TiCr₂P₃ (Pm) | r²SCAN | magnetic moment: 0.0 μB per atom
Ti₇Co₆(101̄1) surface (R3̄m), slab thickness = 4.2 Å | r²SCAN (remark: doubtful) | magnetic moment: 0.3 μB per atom